triclinic arsenic selenide (No. 2) by r2SCAN+rVV10 and r2SCAN → averaged LO-phonon energy E_LO 22 meV
monoclinic YAgSeS (No. 4) by r2SCAN → averaged LO-phonon energy E_LO 31 meV
cubic MgZrIrAl (No. 216) by r2SCAN → averaged LO-phonon energy E_LO 27 meV
monoclinic BaSi7N10 (No. 7) by r2SCAN → averaged LO-phonon energy E_LO 53 meV
La3Al5O12 (Ia-3d) by r2SCAN → averaged LO-phonon energy E_LO 71 meV
cubic ordered Mg0.75Cd0.25S (No. 215) by r2SCAN → averaged LO-phonon energy E_LO 46 meV
orthorhombic PrLuSe3 (No. 63) by r2SCAN+rVV10 and r2SCAN → averaged LO-phonon energy E_LO 25 meV